PET-MAD-S 1.6 (machine-learned potential) run on indium aluminum antimonide In2AlSb3 (space group No. 44) finished: volume of the conventional unit cell = 396.4 Å³, number of formula units Z = 2, volume per atom = 33.03 Å³